Within r2SCAN+U, PbMn2Ti3O12 (P-421m) is found to have an energy above competing phases of 59 meV/atom.

Within PET-OMat-S (machine-learned potential), KNbTe2 (P-6m2) is found to have a lowest optical phonon at the zone centre (negative if imaginary) of 88.21 cm⁻¹, a mean lattice thermal conductivity at 300 K of 4.469 W/(m K), a lattice thermal conductivity across the c axis at 300 K of 5.249 W/(m K), a lattice thermal conductivity along the c axis at 300 K of 2.911 W/(m K) and a mean lattice thermal conductivity at 300 K with a single isotope of each element of 4.542 W/(m K).

Within r2SCAN+U+rVV10 shifted to the HSE06 gap, Ag2FeI4 (I-42m) is found to have a refractive index at long wavelengths of 2.09, an electronic permittivity of 4.39, a refractive index at 589 nm of 2.19, a birefringence at long wavelengths of 0.003, a birefringence at 589 nm of 0.008 and a Abbe number of 14.

amorphous hafnium lanthanum zirconium oxynitride (La/(Hf+La+Zr) = 0.37, Zr/(Hf+La+Zr) = 0.12, N/(N+O) = 0.46) was studied in r2SCAN+rVV10 (remark: a learned potential made the glass), where its density equals 7.88 g/cm³.

Within r2SCAN+rVV10, aluminum antimonide (P42/mnm) (600 K) is found to have a frequency below which heat is carried in 100 nm grains (50%) of 61 cm-1 and a frequency below which heat is carried in 100 nm grains (90%) of 109 cm-1.

CaCuO2 (Cmmm) (300 K) was studied in r²SCAN, where its lattice thermal conductivity (a) equals 6.1 W/(m K), its lattice thermal conductivity (b) equals 7.1 W/(m K) and its lattice thermal conductivity (c) equals 6.7 W/(m K).

SrScNpO6 (P-31c) was studied in r²SCAN, where its quadrupole coupling size (O) equals 1.78 MHz and its highest NQR line (O) equals 0.533 MHz.

Zr3TiRu4 (Pmmm) was studied in r²SCAN, where its plasma frequency equals 4.71 eV, its rms Fermi velocity equals 7.55 ×10⁵ m/s, its resistivity times mean free path equals 17.1 ×10⁻¹⁶ Ω m², its lowest plasma frequency equals 4.54 eV, its highest plasma frequency equals 4.81 eV and its resistivity times mean free path along best axis equals 16.4 ×10⁻¹⁶ Ω m².

Within r2SCAN+U, NaBaVF6 (P312) is found to have a magnetisation of 0.16 T.

Within HSE06, OsBeSi (I4mm) is found to have a calculated band gap of 1.2 eV.

Within AM05, CaCrOTe (Pmn21) is found to have a net moment of 0.0 μB per atom.

CsKLi2S2 (P4mm) was studied in HSE06 (remark: doubtful: it includes the strain energy of another functional's geometry), where its energy of formation equals -1.3 eV per atom.

Within r²SCAN, ZrRh4Sn6 (I-42m) is found to have a mean Bader basin volume (Zr) of 17.3 Å³, a mean Bader basin volume (Rh) of 20.1 Å³ and a mean Bader basin volume (Sn) of 21.7 Å³.

Within r2SCAN+U, CdCr2(P2O7)2 (P-1) is found to have an effective density of valence states at 300 K of 1.2e+20 per cm³, a distance to the next valence band of its spin of 0.13 eV and a distance to the valence top of the other spin of 1.07 eV.

Fe2Pd9Cu (P4/mmm) was studied in r²SCAN, where its nearest neighbours (Fe–Pd) equals 2.68 Å, its nearest neighbours (Pd–Pd) equals 2.72 Å and its nearest neighbours (Pd–Cu) equals 2.73 Å.

LaIrSe3 (Pnma) was studied in r²SCAN, where its energy of formation equals -1.3 eV per atom.

BaTiS4 (C2/c) ((100) in-plane biaxial strain of -2%) was studied in r²SCAN, where its energy relative to the unstrained cell equals 5.884 meV/atom and its mean in-plane stress, positive in tension equals -1.631 GPa.

Cu2CdIn2Se5 (Cm) ((001) in-plane biaxial strain of -0.8%) was studied in r²SCAN, where its lattice constant a equals 21.48 Å, its lattice constant b equals 4.129 Å, its lattice constant c equals 5.914 Å, its density equals 5.683 g/cm³, its mean distance to the nearest neighbour equals 2.471 Å and its shortest distance from In to its first shell of neighbours equals 2.582 Å.

Within r2SCAN with HSE06 band edges, a CaAl2 contact on BeTe (001) (remark: this method failed its lab check) is found to have an electron barrier of 1.25 eV and a hole barrier of 1.16 eV.

Si on In's site next to interstitial O in bixbyite In2O3 (Ia-3) was studied in r²SCAN, where its metastable transition level above valence band (0/-1) equals 1.27 eV.

Ti6Si2P (P-62m) was studied in r²SCAN, where its interband ε2 (3 eV) equals 16 and its interband ε2 (5 eV) equals 7.6.

Hg3Tl6Se2S (C2/m) was studied in r2SCAN+rVV10, where its plasma frequency equals 0.99 eV, its rms Fermi velocity equals 4.85 ×10⁵ m/s, its resistivity times mean free path equals 260 ×10⁻¹⁶ Ω m², its lowest plasma frequency equals 0.93 eV, its highest plasma frequency equals 1.03 eV and its resistivity times mean free path along best axis equals 255 ×10⁻¹⁶ Ω m².

Within r2SCAN+U, CoCrO4·H2O (C2/c) is found to have a field gradient Vzz (Co) of -9.05 ×10²¹ V/m², a field gradient's asymmetry (Co) of 0.76, a quadrupole coupling size (Co) of 91.9 MHz, a highest NQR line (Co) of 18.5 MHz, a field gradient Vzz (Cr) of -1.39 ×10²¹ V/m² and a field gradient's asymmetry (Cr) of 0.61.

Dy2OSeF2 (P63/m) was studied in r²SCAN, where its hole mass (in the ab plane) equals 20 m_e and its hole mass (along c) equals 0.44 m_e.